[r2SCAN] Sr2CmSbO6 in P21/c: Sb quadrupolar coupling magnitude = 14.1 MHz, highest-frequency Sb NQR line = 3.79 MHz
[r2SCAN+U+rVV10] rhombohedral Cl₈Mg₃V in R3̄m, rhombohedral: V quadrupolar coupling magnitude = 0.234 MHz, highest-frequency V NQR line = 0.050 MHz
[r2SCAN+rVV10] Tl2SbSe3 in C2/m: Sb quadrupolar coupling magnitude = 10.5 MHz, highest-frequency Sb NQR line = 3.15 MHz
[r2SCAN] orthorhombic BaInPtSn₂ in Imm2, orthorhombic: In quadrupolar coupling magnitude = 299 MHz, highest-frequency In NQR line = 49.6 MHz
[r2SCAN+rVV10] rhombohedral CdCl₆Cs₃K in R3̄c, rhombohedral: K quadrupolar coupling magnitude = 3.14 MHz, highest-frequency K NQR line = 1.57 MHz, principal component of the electric field gradient at the cadmium site = -0.89 ×10²¹ V/m², EFG asymmetry parameter η at the Cd site = 0.00, principal component of the electric field gradient at the chlorine site = 6.34 ×10²¹ V/m², EFG asymmetry parameter η at the Cl site = 0.07
[r2SCAN+rVV10] Cs2NaLi2I5 in C2/m: Na quadrupolar coupling magnitude = 0.263 MHz, highest-frequency Na NQR line = 0.149 MHz, principal component of the electric field gradient at the lithium site = 0.026 ×10²¹ V/m², EFG asymmetry parameter η at the Li site = 0.19, Li quadrupolar coupling magnitude = 0.025 MHz, highest-frequency Li NQR line = 0.013 MHz
[r2SCAN+rVV10] rhombohedral Ba₈Sb₆Sr in R3̄, rhombohedral: Sb quadrupolar coupling magnitude = 36.7 MHz, highest-frequency Sb NQR line = 10.9 MHz
[r2SCAN] orthorhombic AsSeZr in Immm, orthorhombic: As quadrupolar coupling magnitude = 158 MHz, highest-frequency As NQR line = 81.0 MHz, principal component of the electric field gradient at the selenium site = 0.92 ×10²¹ V/m², EFG asymmetry parameter η at the Se site = 0.67
[r2SCAN+rVV10] monoclinic BrIOU in Pc, monoclinic: I quadrupolar coupling magnitude = 240 MHz, highest-frequency I NQR line = 71.0 MHz, principal component of the electric field gradient at the bromine site = 7.93 ×10²¹ V/m², EFG asymmetry parameter η at the Br site = 0.27, Br quadrupolar coupling magnitude = 59.2 MHz, highest-frequency Br NQR line = 30.0 MHz
[r2SCAN+rVV10] rhombohedral BaInPdSr in R3m, rhombohedral: Sr quadrupolar coupling magnitude = 14.9 MHz, highest-frequency Sr NQR line = 2.49 MHz, principal component of the electric field gradient at the palladium site = 8.34 ×10²¹ V/m², EFG asymmetry parameter η at the Pd site = 0.00, Pd quadrupolar coupling magnitude = 133 MHz, highest-frequency Pd NQR line = 39.9 MHz
[r2SCAN+rVV10] trigonal F₆Ga₂H₂Mg in P3̄m1, trigonal: Ga quadrupolar coupling magnitude = 60.7 MHz, highest-frequency Ga NQR line = 30.3 MHz, principal component of the electric field gradient at the hydrogen site = 1.18 ×10²¹ V/m², EFG asymmetry parameter η at the H site = 0.00, H quadrupolar coupling magnitude = 0.082 MHz, highest-frequency H NQR line = 0.061 MHz
[r2SCAN+rVV10] orthorhombic CsLiNpSe₃ in Cmcm, orthorhombic: Li quadrupolar coupling magnitude = 0.048 MHz, highest-frequency Li NQR line = 0.027 MHz